monoclinic Y2MgHfO6 (yttrium magnesium hafnium oxide) (P2_1/c, No. 14) / r2SCAN / energy separation between the two highest valence bands: 0.05 eV
cubic RhAsS (P2_13, No. 198) / r2SCAN / energy separation between the two highest valence bands: 0.00 eV